Calculated properties

Q: What does rVV10 give for PNO<sub>2</sub>F<sub>6</sub> (Cmmm) (at 1 GPa)?
A: The softest optical mode frequency at q = 0 (negative if unstable) is 15.45 1/cm.

Task: estimate the r²SCAN+D3(BJ)-ATM result for Ba<sub>2</sub>SrCl<sub>6</sub> (P-62m) (strained +1.5% in shear between [1-100] and [0001]).
Answer: softest optical mode frequency at q = 0 (negative if unstable) 57.16 1/cm, average ε<sub>∞</sub> 3.125 and long-wavelength index of refraction (isotropic average) 1.768